Calculated properties

| crystal | symmetry | theory | result |
|---|---|---|---|
| PrFe₄Ni₅Sn₂ | #127 | GGA-PBE | unit cell volume 343.9 Å³; number of atoms in the cell 24; volume per atom 14.33 Å³ |
| Ti₅Rh | #123 | r²SCAN | unit cell volume 97.98 Å³; number of formula units Z 1 |
| ordered ScTa₀.₅Nb₀.₅O₄ | #82 | MACE-MPA-0 (machine-learned potential) | unit cell volume (24 atoms) 271.3 Å³; volume per atom 11.30 Å³ |
| Na₂ThSb₂ | #164 | PBEsol+D4+SOC | unit cell volume 151.1 Å³; number of atoms in the cell 5 |
| Ba₂V₂Te₂O₁₁ | #11 | optB88-vdW | unit cell volume (34 atoms) 553.2 Å³; volume per atom 16.27 Å³ |
| MgZn₅O₆ | #146 | rigid-ion Morse (force field) | unit cell volume (hexagonal axes, 36 atoms) 421.2 Å³; volume per atom 11.70 Å³ |
| HfPd₄Zn₅ | #123 | r²SCAN | unit cell volume (Z = 1) 146.7 Å³; volume per atom 14.67 Å³ |
| ordered PbZr₀.₅Hf₀.₅O₃ | #8 | SevenNet-l3i5 (machine-learned potential) | unit cell volume (20 atoms) 299.3 Å³ |
| Cu7Ag | Fm-3m | r²SCAN | unit cell volume (Z = 4) 391.4 Å³ |
| TiRu₄Ge₃ | #47 | MACE-MPA-0 (machine-learned potential) | unit cell volume (8 atoms) 111.1 Å³ |
| LaRhNiP2 | P4/nmm | PET-OMat-S (machine-learned potential) | unit cell volume (10 atoms) 161.3 Å³ |
| YCuOSe | #129 | GGA-PBEsol | unit cell volume 126.6 Å³; number of atoms in the cell 8; volume per atom 15.83 Å³ |
| Ag₂PdBr₆ | #87 | HSEsol | unit cell volume (Z = 2) 481.1 Å³; volume per atom 26.73 Å³ |
| WOsSn | #216 | r²SCAN | unit cell volume (12 atoms) 229.4 Å³; volume per atom 19.12 Å³ |
| InSe | #139 | r²SCAN | unit cell volume 200.6 Å³; number of formula units Z 4 |
| Zn2STe | P-4m2 | PBE+U | unit cell volume 97.00 Å³; number of formula units Z 1 |